{"formula": "double perovskite LiSr₂ReO₆", "sg": "I4/m, tetragonal", "xc": "DFT (r2SCAN)", "cell volume [Å³]": 243.4, "number of formula units Z": 2, "volume per atom [Å³]": 12.17}
{"formula": "B-Nb₂O₅", "sg": "C2/c, monoclinic", "xc": "DFT (r2SCAN)", "cell volume [Å³]": 338.0, "number of formula units Z": 4}
{"formula": "WMo₃N₂", "sg": "Imm2, orthorhombic", "xc": "DFT-PBE", "cell volume [Å³]": 147.0, "number of atoms in the cell": 12}
{"formula": "TiMo₃", "sg": "Immm, orthorhombic", "xc": "DFT (r2SCAN)", "cell volume [Å³]": 124.9, "number of atoms in the cell": 8, "volume per atom [Å³]": 15.61}
{"formula": "K₂Sr(O₂)₂", "sg": "I4̄2d, tetragonal", "xc": "DFT (r2SCAN)", "cell volume [Å³]": 506.8, "number of atoms in the cell": 28, "volume per atom [Å³]": 18.10}
{"formula": "NaZnSnPS", "sg": "R3m, rhombohedral", "xc": "r2SCAN+rVV10", "cell volume (hexagonal axes, 15 atoms) [Å³]": 339.8, "volume per atom [Å³]": 22.65}
{"formula": "Ni6Al5Ga", "sg": "Cmmm", "xc": "hybrid DFT (HSE06)", "cell volume [Å³]": 282.8, "number of atoms in the cell": 24, "volume per atom [Å³]": 11.78}
{"formula": "Mg₂Ag₃Ge", "sg": "P6₃/mmc, hexagonal", "xc": "DFT (r2SCAN)", "cell volume [Å³]": 222.4, "number of formula units Z": 2, "volume per atom [Å³]": 18.53}
{"formula": "Sr2Pr2Fe4O11", "sg": "Cmmm", "xc": "PBE+U", "cell volume (Z = 2) [Å³]": 487.2}
{"formula": "B2AsBi", "sg": "R3m", "xc": "PET-MAD-S 1.6+D3(BJ) (machine-learned potential)", "cell volume (hexagonal axes) [Å³]": 404.2, "number of atoms in the cell": 24}
{"formula": "AlTaO₄", "sg": "Pbcn, orthorhombic", "xc": "DFT (r2SCAN)", "cell volume (24 atoms) [Å³]": 240.2}
{"formula": "Hf3ScTi4Si8", "sg": "Pm", "xc": "DFT-PBEsol", "cell volume [Å³]": 251.2, "number of atoms in the cell": 16}
{"formula": "K₂YCuI₆", "sg": "Fm3̄m, cubic", "xc": "PET-OMat-S (machine-learned potential)", "cell volume (Z = 4) [Å³]": 1640}
{"formula": "cubic perovskite SrSiO₃", "xc": "PET-MAD-S 1.6 (machine-learned potential)", "cell volume [Å³]": 49.22, "number of atoms in the cell": 5, "volume per atom [Å³]": 9.843}
{"formula": "Pb₃Cu₂O₄", "sg": "Im3̄m, cubic", "xc": "r2SCAN+U", "cell volume [Å³]": 918.0, "number of formula units Z": 4, "volume per atom [Å³]": 25.50}
{"formula": "HfTaGe", "sg": "I4/mmm, tetragonal", "xc": "r2SCAN-L", "cell volume (12 atoms) [Å³]": 219.6}
{"formula": "CsGaSe₂", "sg": "I4̄m2, tetragonal", "xc": "DFT (r2SCAN)", "cell volume [Å³]": 237.6, "number of atoms in the cell": 8}
{"formula": "HfZr₃Sb₄", "sg": "P3m1, trigonal", "xc": "DFT (r2SCAN)", "cell volume [Å³]": 198.6, "number of atoms in the cell": 8, "volume per atom [Å³]": 24.82}
{"formula": "Sr₂OTe", "sg": "P4/nmm, tetragonal", "xc": "HSEsol", "cell volume [Å³]": 210.1, "number of atoms in the cell": 8}
{"formula": "GeZr2O6", "sg": "P-3m1", "xc": "MACE-MPA-0 (machine-learned potential)", "cell volume [Å³]": 96.62, "number of atoms in the cell": 9}
{"formula": "Hf₈Co₄Cu₃Rh", "sg": "I4/mmm, tetragonal", "xc": "DFT-PBEsol", "cell volume (32 atoms) [Å³]": 503.0}
{"formula": "YInGa₂O₆", "sg": "Cm, monoclinic", "xc": "SevenNet-l3i5 (machine-learned potential)", "cell volume (20 atoms) [Å³]": 256.1}
{"formula": "stannite Cu₂HgGeS₄", "sg": "I4̄2m, tetragonal", "xc": "vdW-DF3-opt1", "cell volume (16 atoms) [Å³]": 315.5}
{"formula": "LaRhNiGa₂", "sg": "I4̄m2, tetragonal", "xc": "PET-OMat-S (machine-learned potential)", "cell volume [Å³]": 185.2, "number of atoms in the cell": 10, "volume per atom [Å³]": 18.52}
{"formula": "HgNb₆S₈", "sg": "P3̄, trigonal", "xc": "DFT (r2SCAN)", "cell volume (15 atoms) [Å³]": 275.9, "volume per atom [Å³]": 18.39}
{"formula": "ZrGeSi2O8", "sg": "Cmm2", "xc": "SevenNet-0+D3(BJ) (machine-learned potential)", "cell volume (24 atoms) [Å³]": 230.1, "volume per atom [Å³]": 9.587}
{"formula": "ZrTiN2", "sg": "P-3m1", "xc": "DFT-PBEsol", "cell volume [Å³]": 126.6, "number of atoms in the cell": 12, "volume per atom [Å³]": 10.55}
{"formula": "MgZnSe₂", "sg": "R3̄m, rhombohedral", "xc": "DFT-PBEsol", "cell volume (hexagonal axes, 12 atoms) [Å³]": 231.8}
{"formula": "CsCoCl3", "sg": "P63/mmc", "xc": "DFT-PBE", "cell volume [Å³]": 281.8, "number of atoms in the cell": 10}
{"formula": "LaOsAl₄", "sg": "Pmma, orthorhombic", "xc": "DFT-PBEsol", "cell volume [Å³]": 228.8, "number of atoms in the cell": 12}
{"formula": "RhLi7", "sg": "Fm-3m", "xc": "PET-MAD-S 1.6 (machine-learned potential)", "cell volume [Å³]": 488.1, "number of atoms in the cell": 32}
{"formula": "PdAg", "sg": "Fd3̄m, cubic", "xc": "vdW-DF3-opt2", "cell volume (32 atoms) [Å³]": 509.9}